As measured, SiO2 (alpha quartz, P3121) has a standard entropy of 41.8 J/(mol K). As measured, SiO2 (amorphous) has a heat capacity of 45.3 J/(mol K) (298 K). As measured, SiO2 (amorphous, fused quartz fiber) has a linear thermal expansion coefficient of 0.5 10⁻⁶/K. As measured, SiO2 (quartz, P3121) has a Grüneisen parameter of 0.667. We ran PBEsol on silicon(IV) oxide (SiO2) in C2221 and found that its lowest zone-centre optic mode frequency (negative when imaginary) is 45.07 cm-1, its average linear CTE at 300 K is 22.51 ppm/K, its mean Gruneisen parameter ⟨γ⟩ (300 K) is 0.682, its C_p(300 K) is 46.14 J/(mol K) and its entropy at 298.15 K is 49.62 J/(mol K).
When the (1 0 0) facet of RhPt2Zn in I4/mmm (thickness t = 3.8 Å) is calculated with PBEsol+DMFT, the Sommerfeld parameter γ is 12.980 mJ/(mol K²).
When the (0 0 1) facet of ScFe4P2 in P42/mnm (thickness t = 3.5 Å) is calculated with PBEsol+DMFT, the Sommerfeld parameter γ is 115.08 mJ/(mol K²).
We ran r2SCAN on Ni2Zn in C2/m and found that its convex hull distance ΔE_hull is 24 meV atom⁻¹, its cohesive energy of the solid is 3.74 eV atom⁻¹, its DOS at E_F is 0.59 per eV per atom, its unenhanced Sommerfeld coefficient γ is 4.20 mJ/(mol K²) and its volumetric mass density is 9.04 g/cc.
When Sr8PtIn2 in C2/m is calculated with r2SCAN, the convex hull distance ΔE_hull is 63 meV atom⁻¹, the cohesive energy of the solid is 2.65 eV atom⁻¹, the DOS at E_F is 0.71 per eV per atom, the unenhanced Sommerfeld coefficient γ is 18.5 mJ/(mol K²), the volumetric mass density is 4.40 g/cc and the DFT+SOC formation energy is -0.387 eV atom⁻¹.
When glassy ZrO2-La2O3-SiO2 (molar ratio 76.1:8.7:15.2) is calculated with r²SCAN+rVV10 (remark: a learned potential made the glass), the S_vib(300 K) is 2.31 k_B per atom and the ZPE is 70.4 meV atom⁻¹.
When VWMoRu in F-43m is calculated with PBEsol, the lowest zone-centre optic mode frequency (negative when imaginary) is 136.0 cm-1, the average linear CTE at 300 K is 6.353 ppm/K, the mean Gruneisen parameter ⟨γ⟩ (300 K) is 1.970, the C_p(300 K) is 97.32 J/(mol K) and the entropy at 298.15 K is 127.12 J/(mol K).
We ran harmonic phonons in HSE06 (as a correction to r²SCAN's) on Be2SeS in P-4m2 and found that its HSE06 vibrational entropy S_vib at 298 K is 71.6 J/(mol K), its heat capacity at 298 K in the harmonic approximation (HSE06) is 75.2 J/(mol K), its upper-to-lower edge frequency ratio of the lowest phonon band gap (HSE06, 1 if no gap) is 1.46, its highest Γ-point phonon frequency without LO-TO splitting (HSE06) is 643 cm-1, its minimum phonon frequency ω_min from the HSE06 hybrid functional (negative if imaginary, otherwise 0) is 0 cm-1 and its lowest HSE06 optical phonon frequency at Γ (negative if imaginary) is 194 cm-1.
We ran r²SCAN+rVV10 on Y6Bi2AsTe3 in C2/m and found that its convex hull distance ΔE_hull is 18 meV atom⁻¹, its cohesive energy of the solid is 4.97 eV atom⁻¹, its DOS at E_F is 0.35 per eV per atom, its unenhanced Sommerfeld coefficient γ is 9.8 mJ/(mol K²), its volumetric mass density is 6.72 g/cc and its DFT+SOC formation energy is -1.481 eV atom⁻¹.
We ran r2SCAN on Nb2V3Mo6 in C2/m and found that its convex hull distance ΔE_hull is 60 meV atom⁻¹, its cohesive energy of the solid is 5.59 eV atom⁻¹, its DOS at E_F is 0.62 per eV per atom, its unenhanced Sommerfeld coefficient γ is 16.2 mJ/(mol K²) and its volumetric mass density is 8.99 g/cc.
When GeSi7 in P-43m is calculated with r²SCAN, harmonic, the ratio of upper to lower edge energy of the lowest-energy phonon gap with the r2SCAN meta-GGA (taken as 1 if gapless) is 1, the r2SCAN zero-point vibrational energy is 59.2 meV atom⁻¹ and the DFT (r2SCAN) vibrational entropy at T = 298 K is 161.6 J/(mol K).
When Ce2Co2Ge2C in C2/m is calculated with r2SCAN, the convex hull distance ΔE_hull is 0.0 meV atom⁻¹, the cohesive energy of the solid is 5.24 eV atom⁻¹, the DOS at E_F is 0.74 per eV per atom, the unenhanced Sommerfeld coefficient γ is 12.11 mJ/(mol K²) and the volumetric mass density is 7.62 g/cc.
We ran PBEsol+DMFT on FeMg6Ge2 in P-62m and found that its Sommerfeld parameter γ is 106.56 mJ/(mol K²).
We ran r2SCAN on Ca3Au5Zn6 in Pmmn and found that its convex hull distance ΔE_hull is 0.0 meV atom⁻¹, its cohesive energy of the solid is 2.85 eV atom⁻¹, its DOS at E_F is 0.37 per eV per atom, its unenhanced Sommerfeld coefficient γ is 12.2 mJ/(mol K²), its volumetric mass density is 9.24 g/cc and its DFT+SOC formation energy is -0.566 eV atom⁻¹.
We ran r²SCAN+rVV10 on In2Sn5Bi2 in C2/m and found that its convex hull distance ΔE_hull is 162 meV atom⁻¹, its cohesive energy of the solid is 2.94 eV atom⁻¹, its DOS at E_F is 0.46 per eV per atom, its unenhanced Sommerfeld coefficient γ is 9.63 mJ/(mol K²), its volumetric mass density is 8.18 g/cc and its DFT+SOC formation energy is 0.145 eV atom⁻¹.
We ran PBEsol+DMFT on La2Rh5B4 in Fmmm and found that its Sommerfeld parameter γ is 11.21 mJ/(mol K²).